ordered Hf0.2Ti0.8N (Immm) by RPBE -> conventional cell volume (20 atoms) 206.5 Å³
HfTi3AlN3 (P-3m1) by CHGNet 0.3.0 (machine-learned potential) -> unit cell volume (16 atoms) 193.1 Å³
BaZnOS (barium zinc oxysulfide) (Cmcm) by r²SCAN -> cell volume (16 atoms) 312.6 Å³
BeZn2SeS2 (P3m1) by GGA-PBEsol -> unit cell volume 111.2 Å³, number of atoms in the cell 6
SnMgSe2 (P63mc) by rVV10 -> volume of the unit cell 234.5 Å³, number of atoms in the cell 8
Al4BAs3Sb2 (Cm) by GGA-PBEsol -> cell volume V (Z = 2) 461.6 Å³, volume per atom 23.08 Å³
BaSrZn3 (Cmcm) by r2SCAN+rVV10 -> unit cell volume 584.0 Å³, number of formula units Z 4
Hf4Al2CF (P-3m1) by r²SCAN -> volume of the conventional unit cell (Z = 1) 132.9 Å³, volume per atom 16.61 Å³
CaZrSb (P4/nmm) by r²SCAN -> unit cell volume 160.6 Å³, number of atoms in the cell 6
Pb2CdH6 (I4/mmm) by PET-OMAD-S (machine-learned potential) -> unit cell volume 220.4 Å³, number of atoms in the cell 18, volume per atom 12.24 Å³
ordered Hf0.125Ti0.875 (P-6m2) by r²SCAN -> unit cell volume (8 atoms) 143.7 Å³
MgCdSi2As4 (I-4) by r²SCAN -> unit cell volume 378.2 Å³, number of formula units Z 2